HfTiZr2Ta4Ge4 (P4mm), 1 + 1 superlattice / DFT (r2SCAN) / atomic volume 18.2 Å^3/atom
Al3Sc2Zn (Pmm2, No. 25) / DFT (r2SCAN) / atomic volume 17.9 Å^3/atom
PbSnTe2 (R-3m, No. 166), temperature: 600 / scattering in proportion to the density of states in r2SCAN with spin-orbit coupling / undoped Seebeck coefficient at 600 K (scattering rate proportional to the DOS) -2 μV/K
GdHoCu2O2Se2 (P4mm) / DFT (r2SCAN) / mh* (ab plane) 0.62 m_0 / effective hole mass along the crystallographic c axis 2.9 m_0
Sc8Te (3 1 0) (I4/mmm, No. 139) / r2SCAN+rVV10 / E_surf 1.23 J m-2
HgCr2S4 (Fd-3m), on the r2SCAN structure / r2SCAN0 / theoretical electronic band gap 1.93 eV [experiment: optical gap = 1.4 eV (spinel, 298 K)]
EuZrSi2O7 (C2) / DFT (r2SCAN) / ρ 4.82 g/cm^3 / E_hull (compound itself excluded from the hull) 18 meV per atom / atomization energy per atom 6.66 eV/atom
Sn3PbGe4Si4 (P1) / hybrid DFT (HSE06) / formation energy referenced to the C2/m phases of SnGeSi and PbGeSi 3.149 meV per atom
Cr2Se6TiTl2 (C2/m, No. 12) / r2SCAN+rVV10 shifted to the HSE06 gap / theoretical excess of the optical onset over the energy gap 0.23 eV / photon energy at which the direct absorption coefficient reaches 10 μm⁻¹ 1.28 eV / direct optical absorption coefficient α at λ = 589 nm 27 per μm / ideal solar conversion efficiency of a 0.5 micron thick PV cell without phonon-assisted absorption 22.7 %
Y3Au4Si4 (Immm) / DFT (r2SCAN) / average interband ε₂ between 800 and 2500 nm 30
N4Sr2TiZn2 (C2/m, No. 12) / DFT (r2SCAN) / theoretical direct gap Eg^dir 1.45 eV
FeMoTa4 (1 0 0) (Cmmm, No. 65) / DFT (r2SCAN) / WF 4.64 eV
CaLa2O6Ti (P21/c, No. 14) / DFT (r2SCAN) / conduction-band effective mass 2.40 m_0
Pt2B (Fm-3m) / DFT (r2SCAN) / λ_dip (reflectance) 630 nm / dip reflectance 54 %
Cd2CuF8 (C2/m, No. 12) / hybrid DFT (HSE06) / theoretical electronic band gap 0.94 eV
fresnoite-type O8Rb2V3 / r2SCAN+U / maximum phonon frequency 1051 cm⁻¹ / highest longitudinal-optic mode frequency at the Brillouin zone centre 1047 cm⁻¹ / phonon band center 361 cm⁻¹ / Debye temperature θD from the average phonon frequency 693 K / width of the widest forbidden frequency range between phonon bands 197 cm⁻¹ / zero-point vibrational energy 67.2 meV per atom